DFT results

Within HSE, Se on I's site in TmOI in P4/nmm (remark: 4f levels left out) is found to have a transition level above valence band (+1/0) of 0.89 eV, a transition level below conduction band (+1/0) of 3.38 eV, a transition level above valence band (0/-1) of 0.93 eV and a transition level below conduction band (0/-1) of 3.34 eV.
Ni2RhIr in Cm was studied in r²SCAN, where its shear modulus equals 115 GPa, its Young's modulus equals 296 GPa, its Poisson ratio equals 0.29, its density equals 13.8 g/cm³, its hydrostatic bulk modulus equals 227 GPa and its universal anisotropy index equals 0.96.
Within r²SCAN, Mg2CuAg in No. 225 is found to have an interband ε2 (3 eV) of 4.2 and an interband ε2 (5 eV) of 2.4.
Within r²SCAN, Nb2Ni3Ge in No. 194 is found to have a density of 9.04 g/cm³, an energy above competing phases of 26 meV/atom, a cohesive energy of 5.50 eV/atom and a states at Fermi level of 0.52 per eV per atom.
Sr16Zn7PbP16 in No. 1 was studied in HSEsol, where its energy of formation equals -1.01 eV/atom.
Within r²SCAN, Co4Pd3 in No. 139 is found to have a shear modulus of 83.0 GPa, a Young's modulus of 218 GPa, a Poisson ratio of 0.31, a density of 10.4 g/cm³, a hydrostatic bulk modulus of 192 GPa and a universal anisotropy index of 0.98.
Co substituting for Pt (Co_Pt) in FePt2Ni9 in No. 123 (1 out of 8) was studied in r²SCAN, where its lattice constant a equals 3.584 Å, its lattice constant c equals 10.70 Å, its mean distance from the doped site to its 12 nearest neighbours equals 2.505 Å and its change in volume per atom equals -0.799 %.
Within HSE, AgZn2AlSe4 in I-42m is found to have a theoretical least direct gap of 2.16 eV, a theoretical band gap with spin-orbit coupling of 2.08 eV, a density of 5.04 g/cm³ and an energy above competing phases of 9 meV/atom.
Within HSE, Ag2SiO3 in No. 19 is found to have a theoretical band gap of 2.02 eV.
LiCa2IO6 in R-3 was studied in r²SCAN shifted to the HSE06 gap, where its refractive index at long wavelengths equals 1.83, its electronic permittivity equals 3.35, its refractive index at 589 nm equals 1.86, its birefringence at long wavelengths equals 0.011, its birefringence at 589 nm equals 0.011 and its Abbe number equals 49.
Within r²SCAN, Ba2As6O11 in P1 is found to have a largest longitudinal e of 0.86 C/m² and a largest longitudinal g of 256 mV m/N.
ilmenite-type ZnTiO3 in R-3 (+1% uniaxial strain along [0001], other dimensions held) was studied in r²SCAN, where its hole mass (harmonic mean over directions) equals 1.437 m_e, its energy relative to the unstrained cell equals 0.798 meV/atom and its uniaxial stress, positive in tension equals 2.694 GPa.
AlCl3 in C2/m was studied in r²SCAN+rVV10 and r²SCAN, where its electron Frohlich coupling equals 2.44, its electron polaron binding equals 124 meV, its electron polaron mass equals 1.6 m_e, its hole Frohlich coupling equals 3.19, its hole polaron binding equals 163 meV and its hole polaron mass equals 3.3 m_e.
Within r²SCAN, HfRhPdAu in No. 47 is found to have an electrons per atom (filled shells, Hf 5d) of 2.8, a band centre from the Fermi level (filled shells, Hf 5d) of -4.14 eV, an electrons per atom (filled shells, Rh 4d) of 8.4, a band centre from the Fermi level (filled shells, Rh 4d) of -3.13 eV, an electrons per atom (filled shells, Pd 4d) of 9.3 and a band centre from the Fermi level (filled shells, Pd 4d) of -4.13 eV.
BaLaIr in No. 166 was studied in r²SCAN+rVV10, where its mean Bader charge (Ba) equals 0.81 e, its mean Bader charge (La) equals 1.08 e and its mean Bader charge (Ir) equals -1.89 e.
Eu2O2(CN2) in No. 164 was studied in r²SCAN, where its interband ε2 (0.5 eV) equals 4.7, its interband ε2 (0.75 eV) equals 2.7, its interband ε2 (1 eV) equals 1.8, its interband ε2 (1.25 eV) equals 1.5, its interband ε2 (1.5 eV) equals 0.72 and its interband ε2 (2 eV) equals 0.85.
C17H15NNiO5S in No. 2 was studied in r²SCAN+rVV10, where its energy above hull equals 205 meV/atom, its cohesive energy equals 5.10 eV/atom and its density equals 1.68 g/cm³.
Within r²SCAN+rVV10, ZnInAlTe3Se in No. 1 is found to have an electron density of states mass of 0.45 m_e, an effective density of conduction states at 300 K of 7.6e+18 per cm³, a distance to the next conduction band of 0.42 eV, a hole mass of 0.50 m_e, a hole density of states mass of 1.3 m_e and an effective density of valence states at 300 K of 3.6e+19 per cm³.
Within r²SCAN, Mg2Pt5In in No. 55 is found to have a states at the Fermi level of 0.36 per eV per atom.
AlAsTe in No. 29 was studied in r²SCAN, where its distance to the next valence band equals 0.00 eV.
BaCdIn3 in I-4m2 was studied in r²SCAN, where its lowest optical phonon at the zone centre (negative if imaginary) equals 32.89 cm⁻¹.
Within r²SCAN, NiGe in No. 12 is found to have a permittivity at 633 nm (ε1) of -1.5 and a permittivity at 633 nm (ε2) of 19.
TiMnAl2 in No. 63 was studied in r²SCAN, where its resistivity times mean free path along worst axis equals 51.9 ×10⁻¹⁶ Ω m² and its spin polarisation of current equals 23 %.
Within r²SCAN, WRh8 in No. 139 is found to have a nearest neighbours (Rh–Rh) of 2.63 Å and a nearest neighbours (W–Rh) of 2.66 Å.